LaAsO4 (space group I41/a), at 600 K / DFT (r2SCAN) / 50% thermal conductivity accumulation frequency: 69 1/cm / 90% thermal conductivity accumulation frequency: 216 1/cm
Sc2PTe (space group R3m) / DFT (r2SCAN) / Fermi-level DOS including spin-orbit effects: 0.53 per eV per atom
Mo-terminated MoC(0001)–In(101) interface / r2SCAN+rVV10 / ideal work of separation: 2.85 J m⁻² / work of adhesion (limited to the metal's work of cohesion): 1.03 J m⁻² / wetting angle θ: 0 degrees / separation between the metal and substrate slabs: 2.40 Å
YbPo (space group Fm-3m) / r2SCAN+rVV10 (remark: One compound that might be among its lowest competing phases, Yb2Po3 (structure by analogy, space group P2_1/m, with 30 atoms in its primitive cell), went uncalculated, so the energy above the hull may be too low) / E_above_hull: 0.0 meV per atom